La2RhPt7Ge [Amm2] by DFT-r2SCAN → resistivity times mean free path along worst axis 35.4 ×10⁻¹⁶ Ω m²
SrRhF₆ [R-3m, no. 166], (11-20) face, 7.2 Å slab by r2SCAN+D3(BJ) → surface electron affinity 7.2 eV
Fm-3m CrN(100) on C2/m Ga2O3(100) by r2SCAN+rVV10 with HSE06 band edges → valence offset (film less substrate) 3.14 eV, conduction offset (film less substrate) 0.59 eV
Ba₄AlSbO₈ [Cmmm, no. 65] by DFT-r2SCAN → distance to the next valence band 0.00 eV
Sc2BiAs [R-3m] by r2SCAN+rVV10 → shear modulus 46 GPa, Young's modulus 115 GPa
Cu3PSe3S [Cm] by DFT-r2SCAN → hole mass (at 4° from the normal to the bc plane) 0.26 m_e, hole mass (along b) 1.2 m_e, hole mass (at 4° from c) 1.4 m_e
CsPuCl₄ [P2₁/c, no. 14] by r2SCAN+U → other spins edge below the valence band top 1.54 eV, other spins edge above the conduction band bottom 1.67 eV
SrPdF₄ [I4/mcm, no. 140] by DFT-r2SCAN → mean phonon frequency (Sr) 142 cm-1, mean phonon frequency (Pd) 188 cm-1, mean phonon frequency (F) 287 cm-1